AlCdMgCa3 (I4/mmm) / PET-MAD-S 1.6 (machine-learned potential) / cell volume V 673.1 Å³ / number of atoms in the cell 24
RhFe6Mn (R-3m) / r²SCAN / cell volume V (hexagonal axes) 301.7 Å³ / number of atoms in the cell 24
Ca5Si7 (P-62m) / r²SCAN / cell volume V (12 atoms) 268.9 Å³
Zn2CdSe3 (P31m) / r²SCAN+D3(BJ) / cell volume V (Z = 2) 291.1 Å³ / volume per atom 24.26 Å³
Ga2In2P3Sb (Pm) / SevenNet-0 (machine-learned potential) / cell volume V (8 atoms) 202.7 Å³
SnInRbCl4 (I4mm) / r²SCAN+rVV10 / cell volume V 481.0 Å³ / number of atoms in the cell 14 / volume per atom 34.36 Å³
h-BN (P63/mmc) / LDA / cell volume V (4 atoms) 35.02 Å³
WYO4Br (C2/m) / r²SCAN / cell volume V (28 atoms) 501.2 Å³
FeMoV2 (Fm-3m) / PBEsol / cell volume V (Z = 4) 201.8 Å³
ScAuGe (P-62m) / r²SCAN / cell volume V (9 atoms) 164.1 Å³
Mo2WHfS8 (C2) / r²SCAN+rVV10 / cell volume V 456.9 Å³ / number of formula units Z 2
Nb3CON (Imm2) / HISS / cell volume V 273.6 Å³ / number of atoms in the cell 24
Rh2W (P21/m) / PBEsol / cell volume V (Z = 2) 84.47 Å³
MnSe (I-4m2) / LDA / cell volume V (Z = 2) 85.93 Å³
hexagonal InNi2 / r²SCAN / cell volume V (Z = 2) 81.60 Å³
Nb5ZrN6 (Cmmm) / PET-OMAD-S (machine-learned potential) / cell volume V 257.5 Å³ / number of formula units Z 2
V3S4Se2 (P3m1) / rVV10 / cell volume V 168.5 Å³ / number of formula units Z 1 / volume per atom 18.72 Å³
LiHg2InTe4 (I-42m) / r²SCAN+rVV10 / cell volume V (Z = 2) 537.8 Å³
Sc3In4Si2 (P-62m) / LDA / cell volume V 177.8 Å³ / number of formula units Z 1
Al2Ag (P3m1) / r²SCAN / cell volume V 196.3 Å³ / number of formula units Z 4
PbHgSe2 (P3m1) / SOGGA11 / cell volume V 301.6 Å³ / number of atoms in the cell 8 / volume per atom 37.70 Å³
Ta4Mn3O13 (Cm) / PBE+U / cell volume V 590.0 Å³ / number of formula units Z 2 / volume per atom 14.75 Å³
NbTiO4 (Cmmm) / PBEsol / cell volume V (Z = 2) 132.2 Å³
cubic SnSrO3 / PBEsol+D3(BJ) / cell volume V (5 atoms) 65.67 Å³ / volume per atom 13.13 Å³